compound & space group & case & method & remark & E$_{form}$ [eV/atom] \\
\hline
RbTl4F5 & I4/m & - & DFT-r2SCAN & - & -2.03 \\
Hf$_3$S$_2$Se$_2$Te$_2$ & P3m1 & - & r2SCAN+D3(BJ) & - & -1.46 \\
InMnVCl6 & P312 & - & DFT-PBEsol & - & -1.10 \\
FrCdCl3 & Pm-3m & - & optPBE-vdW & - & -1.68 \\
Ca$_2$RhIrSn$_4$ & Amm2 & - & DFT-r2SCAN & - & -0.66 \\
TiCoNiAl & Pmmm & - & DFT (LDA) & doubtful: it includes the strain energy of another functional's geometry & -0.58 \\
Y$_5$Ge$_{2.25}$Ga$_{0.75}$ & P6$_3$/mcm & random substitutional alloy & DFT-r2SCAN & - & -0.85 \\
Cu$_3$SiO$_3$ & P1 & - & DFT-r2SCAN & - & -1.43 \\
Cu2ZnGeSe4 & I-4 & - & r2SCAN+D3 & - & -0.42 \\
Ti$_3$WPt$_2$ & P4/mmm & - & TM & doubtful: it includes the strain energy of another functional's geometry & -0.59 \\
Nb$_5$Al & Cmmm & - & TM & - & -0.11 \\
FePt4 & R-3m & - & DFT-r2SCAN & - & -0.14 \\